| Crystal | Space group | Case | Functional | Remark | Result |
|---|---|---|---|---|---|
| Ca2IrLa2 | P4/mmm | - | r2SCAN | - | resistivity × MFP, worst axis 30.5 ×10⁻¹⁶ Ω m² |
| FeRh3Ga2 | P4/mmm | - | r2SCAN | - | m(Fe) 3.41 μB |
| Ga4MgNiO8 | R3m | - | r²SCAN+U and HSE06 | signs depend on the cell's orientation | piezoelectric matrix element d15 (strain-charge form) -1.3 pC/N; piezoelectric matrix element d22 (strain-charge form) 1.1 pC/N; piezoelectric matrix element d31 (strain-charge form) -0.6 pC/N; piezoelectric matrix element d33 (strain-charge form) 1.4 pC/N |
| Mn3Pt5 | P2/m | +1% biaxial strain in the (001) plane | PET-OMat-S (machine-learned potential) | - | average volume per atom 15.3 Å³/atom |
| Ti5Tc4Cu | P4/mmm | - | r2SCAN | - | electric field gradient (EFG) V_zz at copper nuclei -2.67 ×10²¹ V/m²; η_Q(Cu) 0.00; magnitude of C_Q(Cu) 14.2 MHz; highest NQR transition frequency for Cu 7.11 MHz |
| C19H17N | P21 | - | r²SCAN+rVV10 | - | effective mass of holes in the b direction 5.5 mₑ; c-axis hole effective mass 33 mₑ |
| CrFr2S4V | Fddd | - | r²SCAN+rVV10 | - | magnitude of C_Q(S) 3.16 MHz; highest NQR transition frequency for S 1.63 MHz |
| CoGa10La2 | I4/mmm | - | r2SCAN | - | unscreened free-carrier plasma energy ħω_p 3.59 eV; lowest principal unscreened plasma frequency 2.58 eV; lowest bulk plasmon energy 14.05 eV; −ε_1/ε_2 at 633 nm 0.22; solar absorptance of an opaque sample 38 %; visible light transmission (VLT) through a 10 nm film 16 % |
| GeMnNi2O6 | R3 | at 300 K | r²SCAN+U | - | median mean free path of heat carriers 72 nm; κ-weighted median phonon speed 4.2 km s⁻¹; median lifetime of heat-carrying phonons 14 ps |
| Cu4HfNi | F-43m | - | r2SCAN | - | λ at the reflectance dip 460 nm; R_min at the reflectivity dip 37 % |
| CdPdF6 | R-3 | at 300 K | r2SCAN | - | median mean free path of heat carriers 22 nm; κ-weighted median phonon speed 2.7 km s⁻¹; median lifetime of heat-carrying phonons 7.8 ps |
| AgLaMg2 | Cmcm | - | r2SCAN | - | plasma frequency 3.34 eV; Fermi velocity v_F (rms) 4.25 ×10⁵ m/s; electrical resistivity times electron MFP 20.1 ×10⁻¹⁶ Ω m²; minimum plasma energy ħω_p 3.07 eV; plasma frequency along the direction where it is highest 3.79 eV; best-axis ρλ 16.0 ×10⁻¹⁶ Ω m² |
| Lu2O7Ti2 | C2/m | - | r2SCAN | - | density of states effective mass for electrons 10 mₑ; conduction band effective density of states N_c at 300 K 8.1e+20 cm⁻³; gap to the next-higher conduction band 0.00 eV; m_h* 1.8 mₑ; hole DOS mass m_dh 2.1 mₑ; valence band effective density of states N_v at 300 K 7.6e+19 cm⁻³ |
| Cl6SrTlY | P-31c | - | r²SCAN+rVV10 | - | effective mass of electrons 1.80 mₑ |
| Ag2ScSi2 | I4/mmm | - | r2SCAN | - | frequency of the lowest Γ-point optical mode (negative values denote imaginary frequencies) 76.05 cm-1 |
| GaZrNbO6 | I-4 | gap: HSE06, wavelength: 193, period: 100, width: 30, height: 150 | Meep, on r²SCAN with the gap of HSE06 | - | wire-grid polarizer extinction ratio at 193 nm 39.1 dB; 193 nm transmittance as a wire-grid polarizer 25 % |
| Ag2S4SiZn | Pc | - | HSE06 | - | frequency of the lowest Γ-point optical mode (negative values denote imaginary frequencies) 37.12 cm-1 |
| CaNi2Zn9 | P6/mmm | - | r2SCAN | - | plasma frequency 5.00 eV; Fermi velocity v_F (rms) 5.91 ×10⁵ m/s; electrical resistivity times electron MFP 12.9 ×10⁻¹⁶ Ω m²; minimum plasma energy ħω_p 4.87 eV; plasma frequency along the direction where it is highest 5.24 eV; best-axis ρλ 9.97 ×10⁻¹⁶ Ω m² |
| CaH4C4O6 | C2221 | - | r2SCAN | - | shear modulus 23.5 GPa; Young's modulus 61.7 GPa; Poisson's coefficient ν 0.31; volumetric mass density 2.29 g/cc; incompressibility K 52.3 GPa; A_U 1.8 |
| In4AsP3 | Cm | on the lattice of In4SbP3 | GFN1-xTB (tight binding) | - | frequency of the lowest Γ-point optical mode (negative values denote imaginary frequencies) 41.06 cm-1 |
| β-La2O6W | - | H interstitial | HSE06 | - | charge-state transition level (+1/-1) referenced to the VBM 3.65 eV; charge-state transition level (+1/-1) under the CBM 1.10 eV |
| Mg0.5Zn0.5Al2O4 | Fd-3m | random solid solution | r2SCAN | - | mixing enthalpy -0.7 meV atom⁻¹; Ω (regular solution model) -0.020 eV per shared site; volumetric mass density 4.10 g/cc; volume expansion relative to Vegard's rule 0.0 % |
| GaLaPdY | Amm2 | - | r2SCAN | - | Re ε_r at 633 nm wavelength -3.8; ε_2 at 633 nm 16 |
| LaNi5Ge3 | Cmcm | - | r2SCAN | - | lightness (L*) 78; CIELAB a* 0.00; b* value 8; C*_ab 8 |